Simulation summary

formula & symmetry & method & unit cell volume [Å³] & number of atoms in the cell \\
\hline
Pb2SbPO6 & Pmm2 & GGA-PBEsol & 146.4 & 10 \\